DFT results

PET-OMat-S (machine-learned potential) predicts that Cd₃Zn₄SSe₆ (space group Cm) has a modulus of rigidity (Hill average) of 21.79 GPa, an aggregate Young's modulus Y (VRH) of 57.21 GPa, a Voigt-Reuss-Hill Poisson ratio ν_VRH of 0.313, a polycrystalline P-wave velocity of 3.954 km s⁻¹, a polycrystalline transverse sound velocity of 2.063 km s⁻¹ and a Debye temperature from elastic constants of 233.2 K. SevenNet-l3i5+D3(BJ) (machine-learned potential) predicts that CaZnAs (space group C2/m) has a modulus of rigidity (Hill average) of 20.59 GPa, an aggregate Young's modulus Y (VRH) of 54.66 GPa, a Voigt-Reuss-Hill Poisson ratio ν_VRH of 0.327, a polycrystalline P-wave velocity of 4.226 km s⁻¹, a polycrystalline transverse sound velocity of 2.143 km s⁻¹ and a Debye temperature from elastic constants of 254.2 K. PET-OMat-S (machine-learned potential) gives MnFePdNi (space group Pmmm) a modulus of rigidity (Hill average) of 57.07 GPa, an aggregate Young's modulus Y (VRH) of 141.7 GPa, a highest Γ-point phonon frequency of the simulation cell of 262.7 1/cm, a Voigt-Reuss-Hill Poisson ratio ν_VRH of 0.241, a polycrystalline P-wave velocity of 4.353 km s⁻¹ and a polycrystalline transverse sound velocity of 2.542 km s⁻¹. PET-OMat-S (machine-learned potential) gives Ta₃Co₇NiAl (space group P3m1) a modulus of rigidity (Hill average) of 76.73 GPa, an aggregate Young's modulus Y (VRH) of 205.1 GPa, a C11 of 355.7 GPa, a C12 of 154.0 GPa, a C13 of 127.4 GPa and a C33 of 353.1 GPa.